Computed values

Na<sub>3</sub>Tm<sub>3</sub>ZrS<sub>8</sub> (No. 166)
functional: DFT (r2SCAN)
5d-projected electron count per Tm site in the occupied bands: 1.8
4d-projected electron count per Zr site in the occupied bands: 2.5
3p-projected electron count per S site in the occupied bands: 4.8
sulfur 3p band centre (filled states only, valence band top at zero): -1.75 eV

HfSnGe<sub>2</sub>O<sub>8</sub> (No. 65)
functional: PET-MAD-S 1.6 (machine-learned potential)
volume per atom: 10.8 Å3/atom

CaF2 (Fm-3m), V on Ca's site
functional: hybrid DFT (HSE06)
(0/-1) level relative to the valence band maximum: 8.99 eV
(0/-1) level's depth below the conduction band minimum: 0.46 eV

K<sub>5</sub>(CN<sub>2</sub>)<sub>3</sub> (No. 229)
functional: DFT (r2SCAN)
lowest plasma energy E<sub>p</sub> over electric-field directions: 0.90 eV
ratio of the second-largest to the largest principal plasma energy: 1
α<sub>sol</sub> (flat surface): 90 %
visible light transmittance of a film 10 nm thick: 99 %
plasmonic figure of merit −ε′/ε″ at 800 nm: 0.00
800 nm reflectivity: 4 %

Pb<sub>2</sub>RuTaO<sub>6</sub> (No. 123), (110) in-plane biaxial strain of +1%
functional: DFT (PBEsol)
calculated energy gap: 0.00 eV

HfRh6Sn (P4/mmm)
functional: DFT (r2SCAN)
second-order elastic constant C<sub>11</sub>: 326 GPa
second-order elastic constant C<sub>12</sub>: 183 GPa
second-order elastic constant C<sub>13</sub>: 185 GPa
second-order elastic constant C<sub>33</sub>: 318 GPa
second-order elastic constant C<sub>44</sub>: 144 GPa
second-order elastic constant C<sub>66</sub>: 142 GPa

YPd<sub>4</sub>Sn (No. 12)
functional: DFT (r2SCAN)
interband contribution to ε<sub>2</sub> at 0.5 eV: 60
interband contribution to ε<sub>2</sub> at 0.75 eV: 59
interband contribution to ε<sub>2</sub> at 1 eV: 37
interband contribution to ε<sub>2</sub> at 1.25 eV: 27
interband contribution to ε<sub>2</sub> at 1.5 eV: 21
interband contribution to ε<sub>2</sub> at 2 eV: 15

Ba<sub>2</sub>MgAg (No. 63)
functional: DFT (r2SCAN)
calculated energy gap: 0.00 eV

PbLu<sub>2</sub>S<sub>4</sub> (No. 62)
functional: hybrid DFT (HSE06)
calculated direct gap E<sub>g</sub>^dir: 3.12 eV

MoMn<sub>2</sub>Al, slab model of the (110) surface, ≈8 Å thick, Al → Ga substitution at the outermost Al sites
functional: DFT (PBEsol)
magnetization M: 0.52 μ_B/atom

Sc<sub>2</sub>Ga<sub>2</sub>Al (No. 43)
functional: DFT (r2SCAN)
3d-projected electron count per Sc site in the occupied bands: 1.8
scandium 3d band centre (filled states only, Fermi level at zero): -1.53 eV
4s-projected electron count per Ga site in the occupied bands: 1.1
gallium 4s band centre (filled states only, Fermi level at zero): -6.56 eV
4p-projected electron count per Ga site in the occupied bands: 2.5
gallium 4p band centre (filled states only, Fermi level at zero): -2.89 eV

PbFeO(BO<sub>3</sub>) (No. 62)
functional: hybrid DFT (HSE06)
calculated energy gap: 3.52 eV

KCeSeS (No. 160)
functional: r²SCAN+rVV10
density of states effective mass for electrons: 18 mₑ
effective density of states at the conduction band edge at 300 K: 2e+21 cm^-3
energy of the next same-spin conduction band above the lowest conduction band: 0.02 eV
separation between E<sub>c</sub>↑ and E<sub>c</sub>↓: 0.29 eV
effective mass of a hole (m*<sub>h</sub>): 37 mₑ
hole DOS effective mass: 21 mₑ

Ga<sub>3</sub>BN<sub>2</sub>P<sub>2</sub> (No. 115)
functional: hybrid DFT (HSE06)
K<sub>0</sub>: 152 GPa

a-Si<sub>0.78</sub>La<sub>0.22</sub>O<sub>1.47</sub>N<sub>0.28</sub>
functional: DFT (r2SCAN)
remark: a learned potential made the glass
static dielectric constant: 8.477

CaPuV<sub>2</sub>O<sub>8</sub> (No. 119)
functional: r²SCAN+U
energy above the convex hull: 0.0 meV per atom
density ρ: 5.23 g cm⁻³

K<sub>2</sub>CdGe (No. 63)
functional: hybrid DFT (HSE06)
volume per atom: 34.5 Å3/atom

NiAu<sub>4</sub>Zn<sub>5</sub> (No. 123)
functional: DFT (r2SCAN)
K<sub>0</sub>: 141 GPa

Hg0.5Mg0.5Se/In0.5625Al0.4375As0.5P0.1875Sb0.3125 on GaSb(110)
functional: HSE06+SOC
remark: this method failed a lab check: barrier for electrons
conduction-band edge of the second layer above that of the first layer: 0.436 eV

C<sub>13</sub>H<sub>15</sub>N<sub>3</sub>O<sub>2</sub> (No. 2)
functional: r²SCAN+rVV10
second-order elastic constant C<sub>44</sub>: 14.6 GPa
second-order elastic constant C<sub>55</sub>: 5.4 GPa
second-order elastic constant C<sub>66</sub>: 2.3 GPa
second-order elastic constant C<sub>14</sub>: -2.7 GPa
second-order elastic constant C<sub>15</sub>: -0.6 GPa
second-order elastic constant C<sub>16</sub>: 0.5 GPa

C<sub>2</sub>H<sub>6</sub>Hg (No. 14), at a pressure of 0.5 GPa
functional: rVV10
calculated energy gap: 3.88 eV

La<sub>3</sub>Ru<sub>3</sub>Al (No. 63)
functional: DFT (r2SCAN)
ε<sub>1</sub> at 633 nm: 2.3
dielectric loss factor ε″ at 633 nm wavelength: 28

β-Ga2O3 (C2/m), Be on Ga's site next to Be on Ga's site
functional: DFT (r2SCAN)
remark: the host may rearrange around Be_Ga–Be_Ga(+2); the host may rearrange around Be_Ga–Be_Ga(+1)
(+2/+1) level relative to the valence band maximum: -0.36 eV

SrW2Se6 (C2/m)
functional: PET-MAD-S 1.6 (machine-learned potential)
G<sub>H</sub>: 17.68 GPa
aggregate Young's modulus Y (VRH): 47.31 GPa
ν (Hill average): 0.338
longitudinal wave speed c<sub>L</sub> in a polycrystal: 3.373 km/s
polycrystalline transverse sound velocity: 1.669 km/s
Debye temperature (elastic): 185.9 K